Calculated properties

According to DFT (r2SCAN), AlCaOP [Pmc21] has a Kurtz–Perry effective second-harmonic generation coefficient dKP of 1.55 pm/V, a max. d_SHG (all polarizations parallel) of 3.07 pm/V and a Miller's delta of 0.025 pm/V.